Computed values

Within DFT-PBE, CrNbS4 (Cmmm) (remark: another spin order may be lower) is found to have a total magnetic moment of 2.62 μB per formula unit.

Within r2SCAN+rVV10, Ba5Ge2S19Zr5 (P2_1) is found to have a magnetic moment per formula unit of 0.00 μB.

Within DFT-r2SCAN, calcium pyroantimonate (Imma) is found to have a magnetic moment of 0.00 μB/formula unit.

Within r2SCAN+rVV10, Li12Ca6PbSi5S24 (P222) is found to have a net magnetic moment of 0.00 μB/formula unit.

Mg4O16TeW3 (P2) was studied in DFT-r2SCAN, where its total magnetic moment equals 0.00 μB per formula unit.

S4Te4Ti3V (P3m1) was studied in DFT-PBEsol (remark: another spin order may be lower), where its total spin moment equals 0.79 μB per formula unit.

Within DFT-r2SCAN, chalcopyrite cadmium germanium diarsenide (I-42d) is found to have a net magnetic moment of 0.00 μB/formula unit.

Within r2SCAN+rVV10, AsHgW2 (P4/nmm) is found to have a net magnetic moment of 0.00 μB/formula unit.

Within DFT-PBE, AlLa2O6Ru (P4/mmm) (remark: another spin order may be lower) is found to have a net magnetic moment of 0.67 μB/formula unit.

Within DFT-r2SCAN, Ba2InLiTe3 (Cmce) is found to have a total magnetic moment of 0.00 μB/formula unit.

Within DFT-r2SCAN, AgBaScTe3 (Cmcm) is found to have a net moment of 0.00 μB/formula unit.

Ag4CoS3 (Cc) was studied in r2SCAN+rVV10, where its total magnetic moment per formula unit equals 0.00 Bohr magnetons.

Cs3TaTe4 (Pnma) was studied in r2SCAN+rVV10, where its magnetic moment equals 0.00 μB/formula unit.

Within DFT-r2SCAN, AlB8HfMg2 (P6/mmm) is found to have a magnetic moment of 0.00 μB per formula unit.

Within r2SCAN+U, FeMn2O4 (C2/m) is found to have a net moment of 4.00 μB/formula unit.

RbCeSe2 (R-3m) was studied in DFT-r2SCAN (remark: other calculations of this phase find no net moment), where its magnetic moment equals 1.0 μB per formula unit.

Within DFT-HSE06, MnRhSe4 (P-1) (remark: another spin order may be lower) is found to have a total spin moment of 2.29 μB per formula unit.

Within DFT-r2SCAN, Cu6La6O17 (C2/m) is found to have a total spin moment of 0.00 μB/formula unit.

TlPb2O2Br (P4mm) was studied in HSE06+D3, where its total magnetic moment equals 0.00 μB per formula unit.

Within r2SCANh, Mo2O7Si2 (P-31m) is found to have a total magnetic moment per formula unit of 0.00 Bohr magnetons.

Within DFT-r2SCAN, AgMnOTe (P4/nmm) is found to have a net moment per formula unit of 0.00 μB.

Within r2SCAN+rVV10, Cl6LiPuSc (P-31c) is found to have a magnetic moment of 6.00 μB/formula unit.

ReBrCl3 (C2/m) was studied in r2SCAN+rVV10, where its total magnetic moment per formula unit equals 0.00 Bohr magnetons.

Within DFT-PBEsol, Sr2Ga (Pnma) is found to have a magnetic moment of 0.00 μB/formula unit.